Computed values

* Al2TiO5 [Pnma]: DD-r2SCANH theoretical band gap 5.6 eV
* Ba₂TbTaO₆ [Fm3̄m, no. 225]: HSE (remark: 4f levels left out) theoretical band gap 5.0 eV
* Ba₂Ta₂O₇ [Cmcm, no. 63]: TASK theoretical band gap 3.9 eV
* SrCaAlAsO₆ [Cm, no. 8]: HSE theoretical band gap 3.8 eV
* Mo₇Cr [R3̄m, no. 166]: r²SCAN theoretical band gap 0.0 eV
* Ca2Rh2In [Immm]: r²SCAN theoretical band gap 0.0 eV
* Hg₀.₁₁₄Zn₀.₈₈₆Se [F4̄3m, no. 216], disordered solid solution: HSE theoretical band gap 2.0 eV
* Bi₂SeS₂ [Pnma, no. 62]: HSE theoretical band gap 1.8 eV
* Pb₃Bi₂Se₆ [R3̄m, no. 166]: HSE06+D3 theoretical band gap 0.7 eV
* Ag₂HfS₃ [Cmce, no. 64]: HSE theoretical band gap 2.0 eV
* YGa2Si2 [C2/m]: GGA-PBEsol theoretical band gap 0.0 eV
* Sc₂GaSb [Cmcm, no. 63]: SOGGA theoretical band gap 0.0 eV